With HSE06+D3(BJ), we obtain for Ge2H2Cl4 (P21/c, no. 14) (remark: doubtful: it includes the strain energy of another functional's geometry) an E_f of -0.66 eV atom⁻¹.

Calculations on CoAuSn6 (R-3) with r2SCAN yield an E_f of 0.11 eV atom⁻¹.